Calculated properties

Crystal, Space group, System, Theory, Remark, Result, expt.
Sr₃Ga₃Ge₂NbO₁₄, P321, -, DFT-r2SCAN, signs depend on the cell's orientation, piezoelectric coefficient e11 -0.36 C/m²; piezoelectric coefficient e14 0.01 C/m², -
Mo₂CrS₄, C2/c, -, DFT-r2SCAN, -, "resistivity × MFP, worst axis 445 ×10⁻¹⁶ Ω m²", -
SrSeO₃, P2₁/m, -, optB86b-vdW, -, formation energy -2.04 eV/atom, SrSeO3 (phase not stated): formation enthalpy = -250.4 kcal/mol (298 K)
UMgKBr₆, P3̄1c, -, r2SCAN+U, -, formation energy -1.81 eV/atom, -
Sb₂C₄O₅F₁₂, C2/c, -, r2SCAN+rVV10, -, antimony 5s occupation number per atom 0.7; occupied Sb 5s band center relative to the valence band maximum -8.06 eV; antimony 5p occupation number per atom 1.0; occupied Sb 5p band center relative to the valence band maximum -4.82 eV; carbon 2p occupation number per atom 1.7; occupied C 2p band center relative to the valence band maximum -6.55 eV, -
Bi3InO6, R-3, "F on O's site, site 18f at 0.06 0.2 0.39", r2SCAN with HSE06 band edges, -, transition level ε(1+/1−) measured from the VBM 2.63 eV; transition level ε(1+/1−) measured down from the CBM 0.75 eV, -
AuRhGe₂, R3̄m, -, DFT-r2SCAN, -, reflectance at 450 nm 49 %; reflectance at 550 nm 47 %; reflectance at 633 nm 48 %; reflectance at 650 nm 47 %, -
AuNa₂As, Cmcm, -, DFT-r2SCAN, -, "r2SCAN-BTE κl ∥ a at 300 K 1.09 W/(m·K); lattice thermal conductivity along the b axis at 300 K (BTE, r2SCAN) 1.14 W/(m·K); lattice contribution to the c-axis thermal conductivity at 300 K from Boltzmann transport theory at the r2SCAN level 1.46 W/(m·K); r2SCAN BTE mean free path Λ50 at 50% thermal conductivity accumulation at 300 K 11.0 nm; isotope-pure κph at T = 300 K, averaged over directions (BTE, r2SCAN) 1.23 W/(m·K); relative weight of four-phonon processes in the scattering of heat-conducting phonons at 300 K (r2SCAN Boltzmann transport) 15.4 %", -